ScTiBe2Si2 (space group P-3m1) by DFT-r2SCAN -> interband imaginary permittivity ε″ at 0.5 eV 27, interband imaginary permittivity ε″ at 0.75 eV 29, interband imaginary permittivity ε″ at 1 eV 22, interband imaginary permittivity ε″ at 1.25 eV 23, interband imaginary permittivity ε″ at 1.5 eV 21, interband imaginary permittivity ε″ at 2 eV 18
Y3CBi (space group Cmmm) by DFT-r2SCAN -> interband imaginary permittivity ε″ at 0.5 eV 25, interband imaginary permittivity ε″ at 0.75 eV 22, interband imaginary permittivity ε″ at 1 eV 17, interband imaginary permittivity ε″ at 1.25 eV 12, interband imaginary permittivity ε″ at 1.5 eV 13, interband imaginary permittivity ε″ at 2 eV 12
VMnFe4Si2 (space group R-3m) by DFT-r2SCAN -> interband imaginary permittivity ε″ at 0.5 eV 23, interband imaginary permittivity ε″ at 0.75 eV 15, interband imaginary permittivity ε″ at 1 eV 15, interband imaginary permittivity ε″ at 1.25 eV 20, interband imaginary permittivity ε″ at 1.5 eV 27, interband imaginary permittivity ε″ at 2 eV 31
CmIr3P (space group I4mm) by DFT-r2SCAN -> interband imaginary permittivity ε″ at 0.5 eV 49, interband imaginary permittivity ε″ at 0.75 eV 45, interband imaginary permittivity ε″ at 1 eV 54, interband imaginary permittivity ε″ at 1.25 eV 42, interband imaginary permittivity ε″ at 1.5 eV 31, interband imaginary permittivity ε″ at 2 eV 22